First-principles data

compound; symmetry; case; theory; frequency below which heat is carried in 100 nm grains (50%) [cm-1]
Dy(OH)2Cl; P21/m; T = 300 K; r²SCAN+rVV10; 70